Within r²SCAN, CoGe$_{4}$PdY$_{2}$ [Amm2] is found to have an electrons per atom (filled shells, Ge 4s) of 1.4, a band centre from the Fermi level (filled shells, Ge 4s) of -9.16 eV, an electrons per atom (filled shells, Ge 4p) of 2.9 and a band centre from the Fermi level (filled shells, Ge 4p) of -3.51 eV.
Within r2SCAN+rVV10, Cs2CuNbTe4 [Fddd] is found to have an electrons per atom (filled shells, Te 5s) of 1.8, a band centre from the valence band top (filled shells, Te 5s) of -10.82 eV, an electrons per atom (filled shells, Te 5p) of 4.6 and a band centre from the valence band top (filled shells, Te 5p) of -2.22 eV.
Cs$_{2}$F$_{8}$Pb [C2/m] was studied in r²SCAN, where its electrons per atom (filled shells, Cs 5p) equals 6.0, its band centre from the valence band top (filled shells, Cs 5p) equals -4.09 eV, its electrons per atom (filled shells, Pb 6s) equals 0.8, its band centre from the valence band top (filled shells, Pb 6s) equals -5.44 eV, its electrons per atom (filled shells, Pb 6p) equals 0.6 and its band centre from the valence band top (filled shells, Pb 6p) equals -2.03 eV.
Within r2SCAN+rVV10, Cs$_{3}$O$_{3}$SV [P2$_{1}$/m] is found to have an electrons per atom (filled shells, S 3p) of 5.1 and a band centre from the valence band top (filled shells, S 3p) of -0.68 eV.
Within r2SCAN+U+rVV10, CdCl$_{6}$FeK$_{2}$ [P-1] is found to have an electrons per atom (filled shells, Cl 3p) of 5.7 and a band centre from the valence band top (filled shells, Cl 3p) of -2.30 eV.
Within r²SCAN, CaF$_{7}$PbRb [Cmcm] is found to have an electrons per atom (filled shells, Rb 4p) of 6.0, a band centre from the valence band top (filled shells, Rb 4p) of -6.68 eV, an electrons per atom (filled shells, Pb 6s) of 0.8, a band centre from the valence band top (filled shells, Pb 6s) of -6.04 eV, an electrons per atom (filled shells, Pb 6p) of 0.7 and a band centre from the valence band top (filled shells, Pb 6p) of -2.94 eV.
U2Co3Al9 [Cmcm] was studied in r²SCAN, where its electrons per atom (filled shells, Al 3p) equals 2.0 and its band centre from the Fermi level (filled shells, Al 3p) equals -3.38 eV.
Within r²SCAN, AsCsO$_{3}$ [P2$_{1}$/c] is found to have an electrons per atom (filled shells, O 2p) of 5.0 and a band centre from the valence band top (filled shells, O 2p) of -1.76 eV.
Within r²SCAN, Ni2AuSn4 [R-3m] is found to have an electrons per atom (filled shells, Ni 3d) of 8.9, a band centre from the Fermi level (filled shells, Ni 3d) of -2.16 eV, an electrons per atom (filled shells, Au 5d) of 9.6, a band centre from the Fermi level (filled shells, Au 5d) of -5.21 eV, an electrons per atom (filled shells, Sn 5s) of 1.5 and a band centre from the Fermi level (filled shells, Sn 5s) of -7.62 eV.
Within r²SCAN, BiCo$_{2}$Ti$_{8}$ [C2/m] is found to have an electrons per atom (filled shells, Bi 6p) of 3.9 and a band centre from the Fermi level (filled shells, Bi 6p) of -3.73 eV.
Within r²SCAN, Ru$_{6}$ScV$_{5}$ [Cmmm] is found to have an electrons per atom (filled shells, Sc 3d) of 1.9, a band centre from the Fermi level (filled shells, Sc 3d) of -2.84 eV, an electrons per atom (filled shells, V 3d) of 3.7, a band centre from the Fermi level (filled shells, V 3d) of -2.71 eV, an electrons per atom (filled shells, Ru 4d) of 7.3 and a band centre from the Fermi level (filled shells, Ru 4d) of -3.34 eV.
Au$_{5}$Cu$_{5}$Mn$_{2}$ [C2/m] was studied in r²SCAN, where its electrons per atom (filled shells, Mn 3d) equals 5.5, its band centre from the Fermi level (filled shells, Mn 3d) equals -3.47 eV, its electrons per atom (filled shells, Cu 3d) equals 9.8, its band centre from the Fermi level (filled shells, Cu 3d) equals -2.68 eV, its electrons per atom (filled shells, Au 5d) equals 9.7 and its band centre from the Fermi level (filled shells, Au 5d) equals -5.09 eV.
Within r2SCAN+rVV10, BaEuF$_{2}$I$_{2}$ [P4mm] is found to have an electrons per atom (filled shells, I 5p) of 5.5, a band centre from the valence band top (filled shells, I 5p) of -4.01 eV, an electrons per atom (filled shells, F 2p) of 5.6 and a band centre from the valence band top (filled shells, F 2p) of -7.01 eV.
Ag$_{5}$Au$_{5}$Sn$_{2}$ [C2/m] was studied in r²SCAN, where its electrons per atom (filled shells, Sn 5p) equals 3.0 and its band centre from the Fermi level (filled shells, Sn 5p) equals -3.92 eV.
P$_{2}$Ta$_{2}$V$_{3}$ [C2/m] was studied in r²SCAN, where its electrons per atom (filled shells, Ta 5d) equals 4.2, its band centre from the Fermi level (filled shells, Ta 5d) equals -2.72 eV, its electrons per atom (filled shells, V 3d) equals 4.1, its band centre from the Fermi level (filled shells, V 3d) equals -2.06 eV, its electrons per atom (filled shells, P 3p) equals 3.6 and its band centre from the Fermi level (filled shells, P 3p) equals -5.38 eV.
Ni$_{4}$SbSc [F-43m] was studied in r²SCAN, where its electrons per atom (filled shells, Sc 3d) equals 2.0, its band centre from the Fermi level (filled shells, Sc 3d) equals -2.76 eV, its electrons per atom (filled shells, Ni 3d) equals 8.9, its band centre from the Fermi level (filled shells, Ni 3d) equals -2.00 eV, its electrons per atom (filled shells, Sb 5s) equals 1.6 and its band centre from the Fermi level (filled shells, Sb 5s) equals -10.67 eV.
GaMg$_{3}$Pt$_{12}$ [P4/mmm] was studied in r²SCAN, where its electrons per atom (filled shells, Pt 5d) equals 9.0, its band centre from the Fermi level (filled shells, Pt 5d) equals -3.35 eV, its electrons per atom (filled shells, Ga 4s) equals 1.3, its band centre from the Fermi level (filled shells, Ga 4s) equals -6.65 eV, its electrons per atom (filled shells, Ga 4p) equals 2.2 and its band centre from the Fermi level (filled shells, Ga 4p) equals -4.95 eV.
Within r2SCAN+rVV10, C$_{27}$H$_{27}$NO$_{4}$ [P1] is found to have an electrons per atom (filled shells, N 2p) of 3.6 and a band centre from the valence band top (filled shells, N 2p) of -5.24 eV.
CuNiSc$_{2}$ [Fm-3m] was studied in r²SCAN, where its electrons per atom (filled shells, Sc 3d) equals 2.0, its band centre from the Fermi level (filled shells, Sc 3d) equals -2.03 eV, its electrons per atom (filled shells, Ni 3d) equals 8.9, its band centre from the Fermi level (filled shells, Ni 3d) equals -2.01 eV, its electrons per atom (filled shells, Cu 3d) equals 9.7 and its band centre from the Fermi level (filled shells, Cu 3d) equals -3.49 eV.
Au$_{4}$Ba$_{3}$Bi$_{2}$ [C2/m] was studied in r2SCAN+rVV10, where its electrons per atom (filled shells, Bi 6p) equals 4.3 and its band centre from the Fermi level (filled shells, Bi 6p) equals -1.98 eV.
AgAsF$_{7}$ [Imma] was studied in r²SCAN, where its electrons per atom (filled shells, Ag 4d) equals 9.3, its band centre from the valence band top (filled shells, Ag 4d) equals -1.87 eV, its electrons per atom (filled shells, As 4s) equals 0.6, its band centre from the valence band top (filled shells, As 4s) equals -9.61 eV, its electrons per atom (filled shells, As 4p) equals 0.9 and its band centre from the valence band top (filled shells, As 4p) equals -5.86 eV.
Within r²SCAN, As$_{8}$CuPt$_{3}$ [R-3] is found to have an electrons per atom (filled shells, As 4p) of 3.4 and a band centre from the Fermi level (filled shells, As 4p) of -3.90 eV.
F$_{4}$H$_{2}$KTl [I422] was studied in r²SCAN, where its electrons per atom (filled shells, K 3p) equals 6.0, its band centre from the valence band top (filled shells, K 3p) equals -11.60 eV, its electrons per atom (filled shells, Tl 6s) equals 1.9, its band centre from the valence band top (filled shells, Tl 6s) equals -2.27 eV, its electrons per atom (filled shells, Tl 6p) equals 0.4 and its band centre from the valence band top (filled shells, Tl 6p) equals -3.53 eV.
Cs2ZnI4 [Pnma] was studied in r2SCAN+rVV10, where its electrons per atom (filled shells, Cs 5p) equals 6.0, its band centre from the valence band top (filled shells, Cs 5p) equals -7.40 eV, its electrons per atom (filled shells, Zn 3d) equals 10, its band centre from the valence band top (filled shells, Zn 3d) equals -5.97 eV, its electrons per atom (filled shells, I 5p) equals 5.6 and its band centre from the valence band top (filled shells, I 5p) equals -1.13 eV.